Calculated properties

We ran TASK on Al2PAs (R3m) and found that its hole mass (harmonic mean over directions) is 0.333 m_e.
When TeO2 (Ima2) is calculated with r2SCAN+D3(BJ), the hole mass (harmonic mean over directions) is 1.542 m_e.
When C10H4N4S4 (P21/c) (P = 4 GPa) is calculated with r2SCAN+rVV10 (remark: doubtful), the hole mass (harmonic mean over directions) is 0.790 m_e.
When Rb2Sb2SSe3 (P1) is calculated with DFT (PBEsol), the hole mass (harmonic mean over directions) is 2.246 m_e, the shear modulus (Hill average) is 6.37 GPa, the Young's modulus (Hill average) is 16.59 GPa, the Poisson's ratio (Hill average) is 0.301, the longitudinal speed of sound in a polycrystal is 2.341 km/s and the transverse speed of sound in a polycrystal is 1.248 km/s.
We ran DFT (PBEsol) on Hg2SiSe4 (I-42m) (remark: doubtful) and found that its hole mass (harmonic mean over directions) is 0.211 m_e.
We ran DFT (PBEsol) on Hg2Mg4S3Se3 (P3m1) and found that its hole mass (harmonic mean over directions) is 0.309 m_e, its shear modulus (Hill average) is 15.62 GPa, its Young's modulus (Hill average) is 42.66 GPa, its elastic constant C11 is 77.01 GPa and its elastic constant C12 is 47.24 GPa.
When C10H14O4Pt (P-1) is calculated with HSE06+D3 (remark: doubtful), the hole mass (harmonic mean over directions) is 2.259 m_e.
When CaSn2Se3 (P-3m1) is calculated with DFT-LDA (remark: doubtful: the gap is so narrow that the bands may be inverted), the hole mass (harmonic mean over directions) is 0.151 m_e.